Cd3MgS2Se2 (R3m) by AM05 => volume of the conventional unit cell (hexagonal axes) 628.6 Å³, number of formula units Z 3
In2Te2S (R3m) by r²SCAN+rVV10 => unit cell volume (hexagonal axes, 15 atoms) 466.5 Å³
Ba2CI2N2 (C2/m) by HSE06 => unit cell volume 427.4 Å³, number of formula units Z 2, volume per atom 30.53 Å³
AlGa (R-3m) by r2SCAN => unit cell volume (hexagonal axes, 6 atoms) 99.39 Å³, volume per atom 16.56 Å³
pyrite-type NiS2 (Pa-3) by PBEsol => cell volume 168.3 Å³, number of formula units Z 4
Rb2PdHgI6 (I4/mmm) by PET-OMat-S (machine-learned potential) => cell volume V (Z = 2) 873.3 Å³
Zn2SSe (Ima2) by PBE => unit-cell volume 699.1 Å³, number of formula units Z 8
MoNbS3Se (P3m1) by GFN1-xTB (tight binding) => unit cell volume (6 atoms) 104.4 Å³
Ag2Ca3 (P-3m1) by r2SCAN => volume of the unit cell (5 atoms) 148.9 Å³
KSe2Ta (P63/mmc) by r²SCAN+rVV10 => unit cell volume 178.2 Å³, number of formula units Z 2, volume per atom 22.27 Å³
CdMg5 (P-62m) by BEEF-vdW => conventional cell volume 135.0 Å³, number of formula units Z 1
Ga6P3SbAs2 (Cm) by PBEsol+D3(BJ) => cell volume 527.5 Å³, number of atoms in the cell 24